Task: estimate the r²SCAN+rVV10 with HSE06 band edges result for a N atom occupying a Te lattice site (N_Te) in chalcopyrite silver aluminum telluride (at the allowed chemical potentials that minimize its formation energy).
Answer: defect formation energy ΔHD,q (q = 0, EF = EV) 3.50 eV and defect formation energy ΔHD,q (q = -1, EF = EV) 3.57 eV

Task: estimate the r²SCAN with HSE06 band edges result for a vacant Be site (Va_Be) in chalcopyrite BeSiAs₂ (at the allowed chemical potentials that minimize its formation energy).
Answer: defect formation energy ΔHD,q (q = +2, EF = EV) 2.57 eV, defect formation energy ΔHD,q (q = 0, EF = EV) 2.34 eV, defect formation energy ΔHD,q (q = -1, EF = EV) 2.61 eV and defect formation energy ΔHD,q (q = -2, EF = EV) 3.27 eV

Task: estimate the r²SCAN with HSE06 band edges result for a N atom occupying an O lattice site (N_O) in ordered Hg₀.₅Cd₀.₅O (C2/m, No. 12) (equilibrated with the crystal's decomposition phases) (remark: The perfect crystal gains by a distortion that a defect or a carrier set off in another calculation, so it is probably unstable at 0 K, and these numbers are for the undistorted form).
Answer: defect formation energy ΔHD,q (q = 0, EF = EV) 4.30 eV and defect formation energy ΔHD,q (q = -1, EF = EV) 5.92 eV

Q: What does r²SCAN with HSE06 band edges give for a N atom occupying a Si lattice site (N_Si) in MgSi₂B₁₂ (Pnma, No. 62) (Wyckoff 4c, x = 0.08, y = 0.25, z = 0.87, in the chemical potential limit that most favors the defect)?
A: The defect formation energy ΔHD,q (q = +1, EF = EV) is 2.91 eV, the defect formation energy ΔHD,q (q = 0, EF = EV) is 4.30 eV and the defect formation energy ΔHD,q (q = -1, EF = EV) is 6.21 eV.

Q: What does r²SCAN with HSE06 band edges give for Pr on Ca's site in aragonite CaCO3 (Pnma) (in the growth that favours it most) (remark: further charges may be stable)?
A: The defect formation energy ΔHD,q (q = +1, EF = EV) is -3.05 eV, the defect formation energy ΔHD,q (q = 0, EF = EV) is 2.05 eV and the defect formation energy ΔHD,q (q = -1, EF = EV) is 5.52 eV.

Task: estimate the r²SCAN with HSE06 band edges result for a Sb atom occupying a Ge lattice site (Sb_Ge) in BaGeSi₃O₉ (P6̄c2, No. 188) (at the allowed chemical potentials that minimize its formation energy).
Answer: defect formation energy ΔHD,q (q = +1, EF = EV) -3.05 eV, defect formation energy ΔHD,q (q = 0, EF = EV) 1.73 eV and defect formation energy ΔHD,q (q = -1, EF = EV) 5.91 eV

Q: What does r²SCAN with HSE06 band edges give for interstitial H (Hᵢ) in NaPr(SeO₄)₂ (P1̄, No. 2) (equilibrated with the crystal's decomposition phases)?
A: The defect formation energy ΔHD,q (q = +1, EF = EV) is -2.07 eV, the defect formation energy ΔHD,q (q = 0, EF = EV) is 1.79 eV and the defect formation energy ΔHD,q (q = -1, EF = EV) is 4.93 eV.

Q: What does r²SCAN with HSE06 band edges give for the O self-interstitial (Oᵢ) in SrTeO₄ (strontium tellurate) (Pbcn, No. 60) (at the allowed chemical potentials that minimize its formation energy) (remark: further charges may be stable)?
A: The defect formation energy ΔHD,q (q = 0, EF = EV) is 2.71 eV, the defect formation energy ΔHD,q (q = -1, EF = EV) is 5.55 eV and the defect formation energy ΔHD,q (q = -2, EF = EV) is 8.74 eV.

Task: estimate the r²SCAN+rVV10 with HSE06 band edges result for a F atom occupying a Se lattice site (F_Se) in ordered BaSe₀.₈S₀.₂ (Immm, No. 71) (Wyckoff site 4j, x = 0.5, y = 0, z = 0.3, optimal growth conditions for forming the defect).
Answer: defect formation energy ΔHD,q (q = +1, EF = EV) -1.84 eV and defect formation energy ΔHD,q (q = 0, EF = EV) 0.96 eV

Task: estimate the r²SCAN with HSE06 band edges result for a Hf antisite on the Sr site (Hf_Sr) in Sr₂Hf₃O₈ (C2/m, No. 12) (at the allowed chemical potentials that minimize its formation energy) (remark: further charges may be stable).
Answer: defect formation energy ΔHD,q (q = +2, EF = EV) -7.49 eV, defect formation energy ΔHD,q (q = +1, EF = EV) -2.62 eV, defect formation energy ΔHD,q (q = 0, EF = EV) 2.85 eV, defect formation energy ΔHD,q (q = -1, EF = EV) 8.15 eV, defect formation energy ΔHD,q (q = -2, EF = EV) 13.76 eV and defect formation energy ΔHD,q (q = -3, EF = EV) 19.63 eV

Task: estimate the r²SCAN with HSE06 band edges result for interstitial Ga in GaAl7O12 (R-3) (in the growth that favours it most).
Answer: defect formation energy ΔHD,q (q = +1, EF = EV) 4.37 eV, defect formation energy ΔHD,q (q = 0, EF = EV) 10.29 eV and defect formation energy ΔHD,q (q = -1, EF = EV) 15.71 eV

Task: estimate the r²SCAN with HSE06 band edges result for a Mg atom occupying an Al lattice site (Mg_Al) in YAB (YAB) (R32, No. 155) (at the allowed chemical potentials that minimize its formation energy) (remark: further charges may be stable).
Answer: defect formation energy ΔHD,q (q = 0, EF = EV) 1.63 eV and defect formation energy ΔHD,q (q = -1, EF = EV) 3.38 eV

Q: What does r²SCAN+rVV10 with HSE06 band edges give for a Pb atom occupying a Bi lattice site (Pb_Bi) in Bi₂MgSe₄ (R3̄m, No. 166) (at the allowed chemical potentials that minimize its formation energy)?
A: The defect formation energy ΔHD,q (q = 0, EF = EV) is 0.58 eV and the defect formation energy ΔHD,q (q = -1, EF = EV) is 0.59 eV.

Q: What does r²SCAN with HSE06 band edges give for a Eu atom occupying a Zn lattice site (Eu_Zn) in Zn₂SnO₄ (zinc orthostannate) (Cmmm, No. 65) (at the allowed chemical potentials that minimize its formation energy) (remark: further charges may be stable)?
A: The defect formation energy ΔHD,q (q = +1, EF = EV) is -1.14 eV.

Q: What does r²SCAN+rVV10 with HSE06 band edges give for a Te antisite on the Cd site (Te_Cd) in ordered Cd₀.₇₅Zn₀.₂₅Te (P4̄3m, No. 215) (at the allowed chemical potentials that minimize its formation energy) (remark: further charges may be stable)?
A: The defect formation energy ΔHD,q (q = +3, EF = EV) is 1.80 eV, the defect formation energy ΔHD,q (q = +2, EF = EV) is 0.88 eV, the defect formation energy ΔHD,q (q = +1, EF = EV) is 1.06 eV, the defect formation energy ΔHD,q (q = 0, EF = EV) is 1.53 eV, the defect formation energy ΔHD,q (q = -1, EF = EV) is 2.93 eV and the defect formation energy ΔHD,q (q = -2, EF = EV) is 4.22 eV.

Task: estimate the r²SCAN+rVV10 with HSE06 band edges result for interstitial H (Hᵢ) in ordered Mg₀.₂Cd₀.₈Te (R3m, No. 160) (at the allowed chemical potentials that minimize its formation energy).
Answer: defect formation energy ΔHD,q (q = +1, EF = EV) 1.03 eV and defect formation energy ΔHD,q (q = -1, EF = EV) 2.90 eV

Task: estimate the r²SCAN with HSE06 band edges result for the O self-interstitial (Oᵢ) in AgAuIn₂O₄ (P6̄m2, No. 187) (equilibrated with the crystal's decomposition phases) (remark: further charges may be stable).
Answer: defect formation energy ΔHD,q (q = -1, EF = EV) 2.06 eV and defect formation energy ΔHD,q (q = -2, EF = EV) 3.64 eV

Q: What does r²SCAN with HSE06 band edges give for a Sn antisite on the Ca site (Sn_Ca) in CaSnF₆ (Fm3̄m, No. 225) (at the allowed chemical potentials that minimize its formation energy) (remark: further charges may be stable)?
A: The defect formation energy ΔHD,q (q = +2, EF = EV) is -8.26 eV, the defect formation energy ΔHD,q (q = +1, EF = EV) is -3.81 eV and the defect formation energy ΔHD,q (q = 0, EF = EV) is 0.44 eV.

Q: What does r²SCAN with HSE06 band edges give for the N self-interstitial (Nᵢ) in Ca₄GeN₄ (P2₁/c, No. 14) (at the allowed chemical potentials that minimize its formation energy)?
A: The defect formation energy ΔHD,q (q = -3, EF = EV) is 9.01 eV.

Q: What does r²SCAN with HSE06 band edges give for a vacant Si site (Va_Si) in HfSnSi₂O₇ (C2, No. 5) (at the allowed chemical potentials that minimize its formation energy)?
A: The defect formation energy ΔHD,q (q = -2, EF = EV) is 6.50 eV, the defect formation energy ΔHD,q (q = -3, EF = EV) is 8.27 eV and the defect formation energy ΔHD,q (q = -4, EF = EV) is 10.14 eV.

Q: What does r²SCAN+rVV10 with HSE06 band edges give for F on S's site in BaAu2SnS4 (C2221) (site 8c at 0.22 0.32 0.01, in the growth that favours it most) (remark: further charges may be stable)?
A: The defect formation energy ΔHD,q (q = +1, EF = EV) is 1.93 eV, the defect formation energy ΔHD,q (q = 0, EF = EV) is 2.52 eV and the defect formation energy ΔHD,q (q = -1, EF = EV) is 2.97 eV.

Q: What does r²SCAN with HSE06 band edges give for a F atom occupying a S lattice site (F_S) in AgZn₂AlS₄ (I4̄2m, No. 121) (at the allowed chemical potentials that minimize its formation energy) (remark: further charges may be stable)?
A: The defect formation energy ΔHD,q (q = +1, EF = EV) is 0.28 eV and the defect formation energy ΔHD,q (q = -1, EF = EV) is 4.99 eV.

Q: What does r²SCAN+rVV10 with HSE06 band edges give for a Co atom occupying a Mg lattice site (Co_Mg) in trigonal magnesium bismuthide (2d (1/3, 2/3, z) with z = 0.37, growth limit where the defect's ΔHf is lowest)?
A: The defect formation energy ΔHD,q (q = +1, EF = EV) is 1.91 eV, the defect formation energy ΔHD,q (q = 0, EF = EV) is 1.36 eV and the defect formation energy ΔHD,q (q = -1, EF = EV) is 1.56 eV.

Q: What does r²SCAN with HSE06 band edges give for Sn on Te's site in gamma-TeO2 (P212121) (in the growth that favours it most) (remark: further charges may be stable)?
A: The defect formation energy ΔHD,q (q = 0, EF = EV) is 2.56 eV, the defect formation energy ΔHD,q (q = -1, EF = EV) is 4.70 eV and the defect formation energy ΔHD,q (q = -2, EF = EV) is 6.89 eV.

Task: estimate the r²SCAN with HSE06 band edges result for an In atom occupying a C lattice site (In_C) in 4H-silicon carbide (2b site (1/3, 2/3, 0.44), under the growth conditions most favorable for the defect) (remark: further charges may be stable).
Answer: defect formation energy ΔHD,q (q = +3, EF = EV) 5.79 eV, defect formation energy ΔHD,q (q = +2, EF = EV) 6.36 eV, defect formation energy ΔHD,q (q = +1, EF = EV) 7.52 eV, defect formation energy ΔHD,q (q = 0, EF = EV) 9.31 eV and defect formation energy ΔHD,q (q = -1, EF = EV) 11.55 eV

Task: estimate the r²SCAN with HSE06 band edges result for a vacant Zn site (Va_Zn) in ZnBe₂S₃ (Fdd2, No. 43) (at the allowed chemical potentials that minimize its formation energy) (remark: further charges may be stable).
Answer: defect formation energy ΔHD,q (q = +4, EF = EV) 2.23 eV, defect formation energy ΔHD,q (q = +2, EF = EV) 1.53 eV, defect formation energy ΔHD,q (q = 0, EF = EV) 2.75 eV, defect formation energy ΔHD,q (q = -1, EF = EV) 3.36 eV and defect formation energy ΔHD,q (q = -2, EF = EV) 4.96 eV

Q: What does r²SCAN+rVV10 with HSE06 band edges give for a vacant O site (Va_O) in BiCuO₂ (P2₁/m, No. 11) (Wyck. 2e, frac. coords 0.8 0.25 0.92, defect's lowest-energy growth limit) (remark: further charges may be stable)?
A: The defect formation energy ΔHD,q (q = +2, EF = EV) is 0.03 eV, the defect formation energy ΔHD,q (q = +1, EF = EV) is 0.89 eV and the defect formation energy ΔHD,q (q = 0, EF = EV) is 1.68 eV.

Q: What does r²SCAN with HSE06 band edges give for an Al atom occupying a Si lattice site (Al_Si) in Ba₂Si₅N₈ (Pmn2₁, No. 31) (4b (0.25 0.66 0.19), allowed μi giving the lowest defect E_form)?
A: The defect formation energy ΔHD,q (q = 0, EF = EV) is 1.39 eV and the defect formation energy ΔHD,q (q = -1, EF = EV) is 2.40 eV.

Q: What does r²SCAN with HSE06 band edges give for a Gd atom occupying a Zn lattice site (Gd_Zn) in ordered chalcopyrite zinc tin phosphide (at the allowed chemical potentials that minimize its formation energy)?
A: The defect formation energy ΔHD,q (q = 0, EF = EV) is 2.83 eV and the defect formation energy ΔHD,q (q = -1, EF = EV) is 4.55 eV.

Task: estimate the r²SCAN with HSE06 band edges result for a Zr antisite on the Rh site (Zr_Rh) in NaRhZrO₄ (Imma, No. 74) (at the allowed chemical potentials that minimize its formation energy).
Answer: defect formation energy ΔHD,q (q = +1, EF = EV) -1.10 eV, defect formation energy ΔHD,q (q = 0, EF = EV) 0.85 eV and defect formation energy ΔHD,q (q = -1, EF = EV) 3.09 eV

Task: estimate the r²SCAN+rVV10 with HSE06 band edges result for Br on S's site in InSbS (C2/m) (in the growth that favours it most) (remark: further charges may be stable).
Answer: defect formation energy ΔHD,q (q = +1, EF = EV) -0.01 eV, defect formation energy ΔHD,q (q = 0, EF = EV) 1.05 eV, defect formation energy ΔHD,q (q = -1, EF = EV) 2.09 eV, defect formation energy ΔHD,q (q = -2, EF = EV) 3.60 eV and defect formation energy ΔHD,q (q = -3, EF = EV) 5.12 eV

Q: What does r²SCAN with HSE06 band edges give for a Cr atom occupying a Ga lattice site (Cr_Ga) in CuPt-ordered GaAs₀.₅P₀.₅ (Wyck. 3a, frac. coords. 0 0 0, most defect-favoring growth limit)?
A: The defect formation energy ΔHD,q (q = +1, EF = EV) is 1.29 eV, the defect formation energy ΔHD,q (q = 0, EF = EV) is 1.61 eV, the defect formation energy ΔHD,q (q = -1, EF = EV) is 2.60 eV and the defect formation energy ΔHD,q (q = -2, EF = EV) is 4.29 eV.